Calculated properties

r²SCAN predicts that Mn2TaTi (P4/mmm, #123) has a log moment slope with log volume of 5.75 and a hydrostatic bulk modulus of 204 GPa.
r²SCAN predicts that Sn2Ta5V (P-4m2, #115) has a log moment slope with log volume of 3.63 and a hydrostatic bulk modulus of 177 GPa.
r²SCAN gives TiNiIrPt (Pmmm) a log moment slope with log volume of 1.97 and a hydrostatic bulk modulus of 257 GPa.
r²SCAN predicts that Ba3MgO9Pt2 (P6_3/mmc, #194) has a log moment slope with log volume of 0.05 and a hydrostatic bulk modulus of 114 GPa.
r²SCAN predicts that AlCo6Sc12 (Im-3, #204) has a log moment slope with log volume of 4.23 and a hydrostatic bulk modulus of 74.2 GPa.
r²SCAN gives CuMn2Zr3 (P4/mmm, #123) a log moment slope with log volume of 0.91 and a hydrostatic bulk modulus of 92.4 GPa.
r²SCAN predicts that CoHf3Mn2 (Pmmm, #47) has a log moment slope with log volume of 1.74 and a hydrostatic bulk modulus of 129 GPa.
r²SCAN predicts that MgNiPd6 (P4/mmm, #123) has a log moment slope with log volume of 1.43 and a hydrostatic bulk modulus of 160 GPa.